Simulation summary

- AgInZrTe4 (space group Pnma): r2SCAN+rVV10 volume 30.4 Å³/atom